Simulation summary

Calculations on Sn5AsP4 [Immm] with r2SCAN meta-GGA yield a resistivity × MFP, worst axis of 10.6 ×10⁻¹⁶ Ω m².
Calculations on Mg$_2$Pd$_4$AuBi [R$\bar{3}$m] with r2SCAN meta-GGA yield a resistivity × MFP, worst axis of 21.3 ×10⁻¹⁶ Ω m².
With r2SCAN meta-GGA, we obtain for TaVNi [Imma] a resistivity × MFP, worst axis of 16.0 ×10⁻¹⁶ Ω m² and a spin polarisation of the current of -7 %.
Calculations on Pd$_6$Cu$_2$Si [P4$_2$/mnm] with r2SCAN meta-GGA yield a resistivity × MFP, worst axis of 21.5 ×10⁻¹⁶ Ω m².
With r2SCAN meta-GGA, we obtain for Fe2VAl [P4/mmm] a resistivity × MFP, worst axis of 72.6 ×10⁻¹⁶ Ω m².
Calculations on YV$_6$Ge$_6$ [P6/mmm] with r2SCAN meta-GGA yield a resistivity × MFP, worst axis of 80.3 ×10⁻¹⁶ Ω m².
With r2SCAN meta-GGA, we obtain for Y2ScAs2 [P4/mbm] a resistivity × MFP, worst axis of 28.9 ×10⁻¹⁶ Ω m² and a spin polarisation of the current of 34 %.
With r2SCAN+U, we obtain for Am$_5$V$_2$O$_{12}$ [C2/m] a resistivity × MFP, worst axis of 171 ×10⁻¹⁶ Ω m² and a spin polarisation of the current of 100 %.